Simulation summary

PtHfIrO6 in Pmn21 | DFT (r2SCAN) | unit-cell volume 835.2 Å³ | number of atoms in the cell 72 | volume per atom 11.60 Å³
ZrO2 in Pca21 | MACE-MPA-0 (machine-learned potential) | unit-cell volume (12 atoms) 141.8 Å³
Hf2TaW2N5 in P3m1 | DFT-PBEsol | unit-cell volume (Z = 1) 107.7 Å³
ordered LiGaS0.5Se1.5 in P3m1 | PBE+D3(BJ) | unit-cell volume 155.7 Å³ | number of atoms in the cell 8 | volume per atom 19.47 Å³